Calculated properties

- Cs2GeS3 (C2/m): r²SCAN+rVV10 effective mass of electrons 2.10 m_e
- La3P4Rh4 (107) (Immm, #71): DFT (r2SCAN) WF 3.45 eV
- Ni4O8Zn (R-3m, #166): r²SCAN+U centroid of the phonon DOS 425 cm⁻¹, Debye temperature ΘD based on the mean phonon frequency ⟨ω⟩ 815 K, largest phonon band gap 0 cm⁻¹, zero-point energy (ZPE) 79.0 meV/atom, gravimetric heat capacity at constant volume (298 K) 0.529 kJ/(kg K)
- BRh3Zr (Pm-3m, #221): DFT (r2SCAN) average volume per atom 13.9 Å³/atom